Calculated properties

Zn5Te4S [Imm2], Eu on Zn's site, site 2a at 0 0 0, in the growth that favours it most / r²SCAN+rVV10 with HSE06 band edges / defect formation energy E^f for a mid-gap Fermi level: 0.80 eV
MgCdO2 [R-3m, no. 166], H interstitial (H_i), in the growth that favours it most / r²SCAN with HSE06 band edges / defect formation energy E^f for a mid-gap Fermi level: 0.63 eV
Ag5(PO4)Se [P4/nmm], Sm on Ag's site, site 2c at 0.25 0.25 0.03, in the growth that favours it most / r²SCAN with HSE06 band edges (remark: further charges may be stable) / defect formation energy E^f for a mid-gap Fermi level: 3.25 eV
Cd3ZnTe4 [I-42m, no. 121], substitutional Fe impurity at the Zn site (Fe_Zn), in the growth that favours it most / r²SCAN+rVV10 with HSE06 band edges / defect formation energy E^f for a mid-gap Fermi level: 0.39 eV
SrB2S4 [P2_1/c, no. 14], substitutional F impurity at the S site (F_S), site 4e at 0.27 0.01 0.86, in the growth that favours it most / r²SCAN with HSE06 band edges / defect formation energy E^f for a mid-gap Fermi level: 1.45 eV
LiTlHPO3 [C2, no. 5], substitutional Cl impurity at the O site (Cl_O), site 4c at 0.15 0.56 0.59, in equilibrium with the phases into which the crystal would decompose / r²SCAN+rVV10 with HSE06 band edges / defect formation energy E^f for a mid-gap Fermi level: 1.92 eV
Hf3ZrS8 [R-3m, no. 166], substitutional F impurity at the S site (F_S), site 18h at 0.17 0.83 0.09, in the growth that favours it most / r²SCAN+rVV10 with HSE06 band edges / defect formation energy E^f for a mid-gap Fermi level: 0.26 eV
AgCd2AlO4 [I-42m, no. 121], Cd-on-Al antisite defect (Cd_Al), in equilibrium with the phases into which the crystal would decompose / r²SCAN with HSE06 band edges / defect formation energy E^f for a mid-gap Fermi level: 2.11 eV